Calculated properties

* Ba2SnTe3 (barium tin telluride) (space group C2/m), temperature: 600, bands: hse06, carriers: electrons, doping: 19: perturbation theory (r²SCAN) ε∞ used in AMSET 8.0